Calculated properties

compound & space group & method & result \\
\hline
orthorhombic As2O5 & - & AM05 & conventional cell volume (28 atoms) 347.2 Å³ \\
NaUO4 & R-3m & OFR2 & cell volume V (hexagonal axes) 236.4 Å³; number of atoms in the cell 18 \\
TiRh2Li & P4/mmm & HSE06 & volume of the unit cell 53.02 Å³; number of atoms in the cell 4 \\
Ag4Hg2SiGeS8 & Pm, monoclinic & MACE-MPA-0 (machine-learned potential) & volume of the conventional unit cell 376.9 Å³; number of formula units Z 1 \\
RbPbBr3 & Cmcm, orthorhombic & r2SCAN+rVV10 & unit cell volume 707.8 Å³; number of formula units Z 4; volume per atom 35.39 Å³ \\
BaVO3F & Pnma, orthorhombic & r2SCAN & cell volume (Z = 4) 369.6 Å³ \\
Na2GaAlO4 & C2/m & PBEsol & unit cell volume 158.8 Å³; number of formula units Z 2 \\
B2Ga2Al3As7 & R3m, rhombohedral & PBEsol & volume of the conventional unit cell (hexagonal axes) 845.7 Å³; number of formula units Z 3; volume per atom 20.13 Å³ \\
CoSnSi2 & P21/c, monoclinic & r2SCAN & volume of the conventional unit cell (80 atoms) 1332 Å³ \\
Rh2AuGe & Fm-3m, cubic & rSCAN & unit-cell volume (Z = 4) 238.0 Å³ \\
La3CAs & Pnma, orthorhombic & r2SCAN & volume of the unit cell 502.8 Å³; number of atoms in the cell 20 \\
CaSc2Mg3 & P4/mmm, tetragonal & r2SCAN & cell volume V (Z = 1) 154.3 Å³ \\
zinc-blende GaP & F-43m, cubic & SevenNet-0 (machine-learned potential) & unit cell volume (8 atoms) 167.1 Å³ \\
KNa2NiGe3 & Cmcm, orthorhombic & r2SCAN+rVV10 & unit-cell volume (28 atoms) 665.0 Å³ \\
Sc8C2TeSeS2 & C2/m, monoclinic & MACE-MPA-0 (machine-learned potential) & unit cell volume 587.2 Å³; number of atoms in the cell 28; volume per atom 20.97 Å³ \\
ZrTiO4 & Cmmm & PET-MAD-S 1.6+D3(BJ) (machine-learned potential) & volume of the unit cell 138.4 Å³; number of atoms in the cell 12 \\
wolframite-type ScTaO4 & P2/c & PBEsol & unit cell volume 139.2 Å³; number of atoms in the cell 12 \\
PtCoSi & F-43m, cubic & SCAN & cell volume (Z = 4) 159.0 Å³ \\
Sr2InBiO6 & C2/m & LDA & unit-cell volume (20 atoms) 279.1 Å³ \\
CaLaRu4P4 & Cmmm & r2SCAN & unit cell volume 345.4 Å³; number of formula units Z 2 \\
Ca2ZnNSb & P4/mmm, tetragonal & PET-OMAD-S (machine-learned potential) & unit-cell volume (5 atoms) 96.86 Å³ \\
Na4In4AsP3 & P1 & SevenNet-l3i5 (machine-learned potential) & unit cell volume 318.3 Å³; number of formula units Z 1 \\
Sm5Tl3 & I4/mcm, tetragonal & PBE & unit cell volume (Z = 4) 968.6 Å³; volume per atom 30.27 Å³ \\
GaAl4P4As & R3m, rhombohedral & PBEsol & unit-cell volume (hexagonal axes, 30 atoms) 625.6 Å³ \\
tetragonal CaC2 & - & PBEsol & unit-cell volume 93.55 Å³; number of formula units Z 2; volume per atom 15.59 Å³ \\
PtGe3 & Cmcm, orthorhombic & r2SCAN & volume of the unit cell 292.8 Å³; number of formula units Z 4; volume per atom 18.30 Å³ \\
KLi2Sb & Pmmn, orthorhombic & LDA & volume of the unit cell 201.3 Å³; number of formula units Z 2; volume per atom 25.17 Å³ \\
PtCoNiCu3 & Cm, monoclinic & r2SCAN & volume of the unit cell (24 atoms) 289.8 Å³; volume per atom 12.08 Å³ \\
Na2ZnPbSn4 & Cc, monoclinic & r2SCAN & unit cell volume 928.0 Å³; number of formula units Z 4; volume per atom 29.00 Å³ \\
ZrNi2Ag3 & P6/mmm & PET-OMat-S (machine-learned potential) & cell volume V 101.4 Å³; number of formula units Z 1; volume per atom 16.90 Å³ \\
A-site-ordered perovskite LaMn3Cr4O12 & - & PBE & cell volume (40 atoms) 409.2 Å³; volume per atom 10.23 Å³ \\
AgGaSe2 & P3m1, trigonal & PBE & unit cell volume (4 atoms) 106.9 Å³ \\